Calculated properties

Al₃Ti₂ in P4/m | AM05 | conventional cell volume (10 atoms): 157.1 Å³ | volume per atom: 15.71 Å³